compound; space group; method; result
Ga3In3Te5Se; #6; PBE; "cell volume V (Z = 1) 333.9 Å³; volume per atom 27.82 Å³"
ScYCTe; #187; r2SCAN; cell volume V (8 atoms) 162.8 Å³
WMoGe2Si2; Amm2; PBE; "cell volume V 174.2 Å³; number of formula units Z 2; volume per atom 14.51 Å³"
CaCoCrWSe6; P1; r2SCAN; "cell volume V (80 atoms) 1750 Å³; volume per atom 21.87 Å³"
Ga2Cu2O5; #2; r2SCAN; "cell volume V 769.7 Å³; number of atoms in the cell 72"
RhAuCd2In2; P4/mmm; MACE-MPA-0 (machine-learned potential); "cell volume V 555.4 Å³; number of atoms in the cell 24"
Sb2STe2; Cm; rev-vdW-DF2; cell volume V (20 atoms) 590.3 Å³
Si4GeC3; #215; PET-MAD-S 1.6 (machine-learned potential); "cell volume V 100.3 Å³; number of formula units Z 1"